{"formula": "Pt3Ta(021) slab", "sg": "Pmmn", "xc": "DFT-r2SCAN", "workfunction [eV]": 5.10}
{"formula": "ZnCo2ScGe2(11-20) slab", "sg": "P-3m1", "case": "thickness t = 7.9 Å", "xc": "DFT-r2SCAN", "workfunction [eV]": 4.51}
{"formula": "Al5Ni2Pt2Ru(110) slab", "sg": "P4mm", "case": "thickness t = 6.4 Å", "xc": "r2SCAN+rVV10", "workfunction [eV]": 4.88}
{"formula": "CuPdLa2Ge2(11-20) slab", "sg": "P-6m2", "case": "thickness t = 8.6 Å", "xc": "optB88-vdW", "workfunction [eV]": 3.62}
{"formula": "Bi2PdRhSr(010) slab", "sg": "P21/m", "case": "Bi2PdRhSr termination above Bi2PdRhSr", "xc": "r2SCAN+rVV10", "workfunction [eV]": 3.88}
{"formula": "InPd2Ca5(101) slab", "sg": "I4/mcm", "case": "Ca termination above Ca and Pd", "xc": "DFT-r2SCAN", "workfunction [eV]": 2.62}
{"formula": "L21 ZnCo2Ge(331) slab", "xc": "DFT-r2SCAN", "workfunction [eV]": 4.49}
{"formula": "NiTmSi2(110) slab", "sg": "Cmcm", "case": "non-spin-polarized", "xc": "DFT-r2SCAN", "workfunction [eV]": 3.44}
{"formula": "ScNi5", "sg": "P6/mmm", "case": "(11-21) surface", "xc": "DFT-r2SCAN", "workfunction [eV]": 4.44}
{"formula": "Ge3Te4", "sg": "R-3m", "case": "sheet, 2 layers", "xc": "rVV10", "workfunction [eV]": 5.04}
{"formula": "Pb2CGe(11-20) slab", "sg": "R3m", "case": "thickness t = 6.1 Å", "xc": "DFT (LDA)", "workfunction [eV]": 3.58}
{"formula": "InTi3S6(11-20) slab", "sg": "R-3", "case": "thickness t = 11.6 Å", "xc": "TM", "workfunction [eV]": 5.05}
{"formula": "Al7Pt4Sc3(112) slab", "sg": "C2/m", "xc": "DFT-r2SCAN", "workfunction [eV]": 4.33}
{"formula": "IrLiB(001) slab", "sg": "Fddd", "case": "a half-occupied layer of Li termination above Ir", "xc": "DFT-r2SCAN", "workfunction [eV]": 3.48}
{"formula": "GaInLa2(110) slab", "sg": "Fm-3m", "case": "thickness t = 13.5 Å", "xc": "rev-vdW-DF2", "workfunction [eV]": 3.33}
{"formula": "Au5AgZn4", "sg": "P4/mmm", "case": "(110) surface, 6.4 Å film", "xc": "DFT-PBEsol", "workfunction [eV]": 4.83}
{"formula": "AlSb", "sg": "Cm", "case": "(010) surface, 8.0 Å film", "xc": "DFT-PBEsol", "workfunction [eV]": 4.41, "measured": "AlSb (zincblende, F-43m): work function = 4.86 eV"}
{"formula": "FeCo", "case": "(110)-oriented film, thickness ≈ 8 Å", "xc": "DFT-r2SCAN", "workfunction [eV]": 4.93}
{"formula": "PtTe5(0001) slab", "sg": "P-3m1", "xc": "r2SCAN+D4", "workfunction [eV]": 4.35}
{"formula": "Hf15Ti4C16As4", "sg": "P-3m1", "case": "(0001) surface", "xc": "r2SCAN+rVV10", "workfunction [eV]": 5.75}
{"formula": "Ga6NiCe(112) slab", "sg": "P4/mmm", "xc": "DFT-r2SCAN", "workfunction [eV]": 4.32}
{"formula": "BaMg5Sn2", "sg": "Immm", "case": "(103) surface", "xc": "DFT-r2SCAN", "workfunction [eV]": 3.88}
{"formula": "Ti5O2", "sg": "C2/c", "case": "(100) surface", "xc": "DFT-r2SCAN", "workfunction [eV]": 3.15}
{"formula": "Al10Cr2Ca(210) slab", "sg": "P4/nmm", "case": "CrAl3 termination above 2 Ca", "xc": "DFT-r2SCAN", "workfunction [eV]": 3.67}